Within r2SCAN, indium antimonate (Cmmm, #65) is found to have a cell volume (Z = 2) of 147.7 Å³ and a volume per atom of 12.31 Å³.
Ga4Al4N5P3 (Pm, #6) was studied in PBE, where its unit cell volume equals 229.9 Å³ and its number of atoms in the cell equals 16.
Mn3Si2O(PO4)6 (R-3c, #167) was studied in r2SCAN+U, where its cell volume (hexagonal axes, Z = 6) equals 2726 Å³ and its volume per atom equals 12.62 Å³.
Bi2Sb4STe8 (Cm, #8) was studied in r2SCAN+rVV10, where its volume of the unit cell (30 atoms) equals 979.0 Å³ and its volume per atom equals 32.63 Å³.
Within rev-vdW-DF2, Ti2MoC (C2/m) is found to have a unit cell volume of 105.2 Å³ and a number of formula units Z of 2.
Within r2SCAN, YZrZn4 (F-43m, #216) is found to have a conventional cell volume of 421.8 Å³, a number of formula units Z of 4 and a volume per atom of 17.57 Å³.
simple cubic bismuth was studied in PBEsol, where its unit cell volume (1 atom) equals 33.32 Å³.
YZnIn (P63/mmc, #194) was studied in r2SCAN, where its conventional cell volume equals 135.7 Å³, its number of formula units Z equals 2 and its volume per atom equals 22.61 Å³.
Within r2SCAN, Heusler HoPd2Sn is found to have a unit cell volume (Z = 4) of 302.9 Å³.
Sr4InO5 (I4, #79) was studied in r2SCAN, where its cell volume V equals 336.0 Å³ and its number of formula units Z equals 2.
Ga2Al3PAs4 (R3m, #160) was studied in PBEsol, where its cell volume (hexagonal axes) equals 667.7 Å³ and its number of formula units Z equals 3.
Within r2SCAN+rVV10, KHICl (Pm, #6) is found to have a conventional cell volume (4 atoms) of 140.6 Å³.
Within WC, LuRhF6 (R-3, #148) is found to have a conventional cell volume (hexagonal axes, Z = 3) of 358.6 Å³.
KTlInTiCl6 (R3) was studied in HISS, where its unit cell volume (hexagonal axes) equals 915.1 Å³ and its number of atoms in the cell equals 30.
MgZn3O4 (Pmn21) was studied in r2SCAN+rVV10, where its conventional cell volume equals 187.8 Å³, its number of atoms in the cell equals 16 and its volume per atom equals 11.74 Å³.
Within r2SCAN+D3(BJ)-ATM, strontium disilicide (P6/mmm, #191) is found to have a cell volume V of 67.03 Å³ and a number of atoms in the cell of 3.
Within PBEsol, SbGaAs2 (Pm, #6) is found to have a volume of the unit cell of 428.5 Å³ and a number of atoms in the cell of 16.
Hg3O2Cl2 (P21/c) was studied in r2SCAN, where its cell volume V (14 atoms) equals 277.6 Å³.
Cd2GaAl (C2/m) was studied in HSE06, where its unit cell volume (8 atoms) equals 161.0 Å³.
Within PBE, InLuO3 (P3m1, #156) is found to have a cell volume V of 63.88 Å³ and a number of atoms in the cell of 5.
cobalt(II) telluride (P4/nmm, #129) was studied in r2SCAN+rVV10, where its cell volume V (Z = 2) equals 87.88 Å³ and its volume per atom equals 21.97 Å³.
Within optB88-vdW, TlInP2Se6 (P-1, #2) is found to have a cell volume V of 544.8 Å³ and a number of atoms in the cell of 20.
Within HSE06, BaCa2Bi2 (P-3m1, #164) is found to have a cell volume (Z = 1) of 204.3 Å³ and a volume per atom of 40.85 Å³.
YGe3 (Cmcm, #63) was studied in r2SCAN, where its unit cell volume (Z = 4) equals 330.6 Å³.
ordered Rb0.5K0.5AuSe (Amm2, #38) was studied in LDA, where its unit cell volume (12 atoms) equals 336.1 Å³.
Within LDA, B20 PtAl (P213, #198) is found to have a unit cell volume of 113.2 Å³, a number of formula units Z of 4 and a volume per atom of 14.15 Å³.
Within r2SCAN, Co2NiGe6 (P-3m1, #164) is found to have a unit cell volume of 133.0 Å³ and a number of formula units Z of 1.
Ti2WNiSi4 (Pm, #6) was studied in PET-OMat-S (machine-learned potential), where its cell volume V (Z = 1) equals 114.6 Å³.
ScCr2Te4 (C2/m, #12) was studied in r2SCAN+rVV10, where its volume of the conventional unit cell (14 atoms) equals 367.4 Å³.
RuCuNi (P3m1) was studied in PET-OMat-S (machine-learned potential), where its unit cell volume (Z = 1) equals 37.03 Å³.
Within r2SCAN, BaV2H6 (Fd-3m) is found to have a cell volume V (72 atoms) of 772.6 Å³.
Ag2Sn3 (P-3m1, #164) was studied in r2SCAN, where its conventional cell volume equals 121.9 Å³ and its number of formula units Z equals 1.